Computed values

## PdRh₂Te₄ (space group C2/m)
r²SCAN results
ΔHf: -0.42 eV/atom